{"compound": "Be2CuFe3Si2", "space_group": "P-4m2, no. 115", "method": "r²SCAN", "density [g cm⁻³]": 6.30, "energy relative to the most stable decomposition products [meV atom⁻¹]": 67, "E_coh [eV/atom]": 4.51, "density of states at the Fermi energy [per eV per atom]": 0.30}
{"compound": "CrLiS2", "space_group": "I41/amd, no. 141", "method": "r2SCAN+rVV10", "density [g cm⁻³]": 3.32, "energy relative to the most stable decomposition products [meV atom⁻¹]": 128, "E_coh [eV/atom]": 4.06, "lab value": "CrLiS2 (ordered NiAs type, P-3m1): density 3.26 g/cm³ (X-ray density, X-ray diffraction)"}
{"compound": "CuF4K", "space_group": "P21/m, no. 11", "method": "r²SCAN", "density [g cm⁻³]": 3.47, "energy relative to the most stable decomposition products [meV atom⁻¹]": -18, "E_coh [eV/atom]": 3.58}
{"compound": "Li7O6Pa", "space_group": "R3, no. 146", "method": "r2SCAN+rVV10", "density [g cm⁻³]": 4.35, "E_coh [eV/atom]": 5.03}
{"compound": "Ba2K2Pt", "space_group": "P3m1, no. 156", "method": "r2SCAN+rVV10", "density [g cm⁻³]": 3.31, "energy relative to the most stable decomposition products [meV atom⁻¹]": 63, "E_coh [eV/atom]": 2.82, "density of states at the Fermi energy [per eV per atom]": 0.72}
{"compound": "LiMnNiO4", "space_group": "Imma, no. 74", "method": "r²SCAN", "density [g cm⁻³]": 4.62, "energy relative to the most stable decomposition products [meV atom⁻¹]": 10, "E_coh [eV/atom]": 4.78}
{"compound": "CsF6V2", "space_group": "Imma, no. 74", "method": "PBE+U", "density [g cm⁻³]": 3.81, "density of states at the Fermi energy [per eV per atom]": 0.06}
{"compound": "Ac3Os", "space_group": "P-3m1", "method": "GGA-PBEsol", "density [g cm⁻³]": 9.65, "density of states at the Fermi energy [per eV per atom]": 1.27}
{"compound": "Ag4S6SeTe", "space_group": "Cm, no. 8", "method": "GGA-PBEsol", "density [g cm⁻³]": 5.60, "density of states at the Fermi energy [per eV per atom]": 0.31}
{"compound": "Br5Cd2Cs4I3", "space_group": "P1, no. 1", "method": "r2SCAN+rVV10", "density [g cm⁻³]": 4.22, "energy relative to the most stable decomposition products [meV atom⁻¹]": 29, "E_coh [eV/atom]": 2.78}
{"compound": "cubic double perovskite MnO6Sr2W", "method": "r2SCAN+U", "density [g cm⁻³]": 6.48, "energy relative to the most stable decomposition products [meV atom⁻¹]": 28, "lab value": "density 6.59 g/cm³ (cubic, (NH4)3FeF6 type, calculated from lattice constant)"}
{"compound": "NaSe2Zr", "space_group": "R-3m, no. 166", "method": "r2SCAN+rVV10", "density [g cm⁻³]": 5.09, "E_coh [eV/atom]": 4.67, "density of states at the Fermi energy [per eV per atom]": 0.41}
{"compound": "CuO2Rh", "space_group": "P63/mmc, no. 194", "method": "r²SCAN", "density [g cm⁻³]": 7.04, "energy relative to the most stable decomposition products [meV atom⁻¹]": -36, "E_coh [eV/atom]": 4.56}
{"compound": "zinc-blende Sn0.5Ge0.5", "system": "under biaxial strain of +1.6% in the (001) plane", "method": "r²SCAN", "density [g cm⁻³]": 5.427, "⟨dNN⟩ [angstrom]": 2.670, "distance from tin to the closest atom in its first coordination shell [angstrom]": 2.670, "distance from Sn to its farthest first-shell neighbor [angstrom]": 2.670, "out-of-plane strain ε⊥ for the (001) orientation [%]": -1.386}
{"compound": "Al3CuTi", "space_group": "P4/mmm, no. 123", "method": "r²SCAN", "density [g cm⁻³]": 4.27, "E_coh [eV/atom]": 4.25, "density of states at the Fermi energy [per eV per atom]": 0.32}
{"compound": "Cu6P5Sr2", "space_group": "I4/mmm, no. 139", "method": "GGA-PBE", "density [g cm⁻³]": 5.64, "energy relative to the most stable decomposition products [meV atom⁻¹]": 2, "E_coh [eV/atom]": 3.68, "density of states at the Fermi energy [per eV per atom]": 0.21}
{"compound": "SrFeO3", "space_group": "R-3m", "method": "r²SCAN", "density [g cm⁻³]": 5.52, "energy relative to the most stable decomposition products [meV atom⁻¹]": 24, "E_coh [eV/atom]": 5.25, "density of states at the Fermi energy [per eV per atom]": 0.20, "lab value": "SrFeO3 (perovskite, Pm-3m): density 5.488 g/cm³ (from unit-cell volume)"}
{"compound": "Se8Tl7", "space_group": "Fm-3m, no. 225", "method": "r²SCAN", "density [g cm⁻³]": 8.25, "energy relative to the most stable decomposition products [meV atom⁻¹]": 68, "E_coh [eV/atom]": 2.60, "density of states at the Fermi energy [per eV per atom]": 0.32}
{"compound": "AuCs2P7", "space_group": "P1, no. 1", "method": "r2SCAN+rVV10", "density [g cm⁻³]": 3.49, "E_coh [eV/atom]": 3.36}
{"compound": "C7H5N3S2", "space_group": "P1, no. 1", "method": "PBE+D3", "density [g cm⁻³]": 1.41}
{"compound": "Cu2Ga13Li4", "space_group": "R3m, no. 160", "method": "r²SCAN", "density [g cm⁻³]": 5.05, "energy relative to the most stable decomposition products [meV atom⁻¹]": 101, "E_coh [eV/atom]": 2.82, "density of states at the Fermi energy [per eV per atom]": 0.16}
{"compound": "KNi3P2", "space_group": "P-3m1", "method": "LDA", "density [g cm⁻³]": 5.09, "density of states at the Fermi energy [per eV per atom]": 0.32}
{"compound": "NaAcTe2", "space_group": "Fm-3m", "method": "r2SCAN+rVV10", "density [g cm⁻³]": 6.58, "energy relative to the most stable decomposition products [meV atom⁻¹]": 132, "E_coh [eV/atom]": 4.01}
{"compound": "O6PdRa2Te", "space_group": "C2/m, no. 12", "method": "r²SCAN", "density [g cm⁻³]": 8.31, "E_coh [eV/atom]": 4.47}
{"compound": "N2V", "space_group": "I4/mcm, no. 140", "method": "r²SCAN", "density [g cm⁻³]": 5.76, "energy relative to the most stable decomposition products [meV atom⁻¹]": 426, "E_coh [eV/atom]": 5.23, "density of states at the Fermi energy [per eV per atom]": 0.13}
{"compound": "SnTi2", "space_group": "P63/mmc, no. 194", "method": "r²SCAN", "density [g cm⁻³]": 6.52, "energy relative to the most stable decomposition products [meV atom⁻¹]": 14, "E_coh [eV/atom]": 4.58, "density of states at the Fermi energy [per eV per atom]": 0.26}
{"compound": "SrCaCu2O4", "space_group": "I4/mmm", "method": "vdW-DF-cx", "density [g cm⁻³]": 5.36, "energy relative to the most stable decomposition products [meV atom⁻¹]": 24, "density of states at the Fermi energy [per eV per atom]": 0.17}
{"compound": "ordered Ba0.25Sr0.5Ca0.25", "space_group": "F-43m, no. 216", "method": "r²SCAN", "density [g cm⁻³]": 2.68, "E_coh [eV/atom]": 1.90}
{"compound": "AlKTe2", "space_group": "I4/mcm, no. 140", "method": "r2SCAN+rVV10", "density [g cm⁻³]": 4.21, "energy relative to the most stable decomposition products [meV atom⁻¹]": -84, "E_coh [eV/atom]": 3.37}
{"compound": "FeGe2Te3", "space_group": "Cm, no. 8", "method": "r²SCAN", "density [g cm⁻³]": 6.19, "energy relative to the most stable decomposition products [meV atom⁻¹]": 149, "E_coh [eV/atom]": 3.15}
{"compound": "LuTe2", "space_group": "P-3m1, no. 164", "method": "r2SCAN+rVV10", "density [g cm⁻³]": 7.27, "energy relative to the most stable decomposition products [meV atom⁻¹]": 204, "E_coh [eV/atom]": 4.29, "density of states at the Fermi energy [per eV per atom]": 0.71}
{"compound": "SiH3F (fluorosilane)", "space_group": "Pnma, no. 62", "method": "r2SCAN+D4", "density [g cm⁻³]": 1.29, "energy relative to the most stable decomposition products [meV atom⁻¹]": 38}